First-principles data

When SnSi3 (space group P-3m1) (lattice fixed to that of GeSi3) is calculated with r2SCAN, the average nearest-neighbor distance is 2.324 angstrom and the avg. NN distance at the Sn site (4 neighbors) is 2.453 angstrom.

We ran r2SCAN on Zr4WZn3 (1 1 0) (space group P4/mmm) (4.7 Å slab) and found that its average nearest-neighbor distance is 2.765 angstrom, its z_max − z_min of the slab's atomic positions is 3.046 angstrom and its closest atom–atom distance is 2.693 angstrom.

When VSnS2Se2 (space group P-3m1) (lattice fixed to that of NbSnS2Se2) is calculated with rVV10, the average nearest-neighbor distance is 2.588 angstrom and the avg. NN distance at the V site (6 neighbors) is 2.574 angstrom.

When a thin (100)-oriented layer of IrZn8 (film thickness ~8 Å, {110}-oriented with respect to the parent cubic axes, Hg in place of the outermost Zn) is calculated with PBEsol, the average nearest-neighbor distance is 2.641 angstrom, the thickness excluding van der Waals radii is 8.178 angstrom and the substituent–host NN distance in the slab is 2.841 angstrom.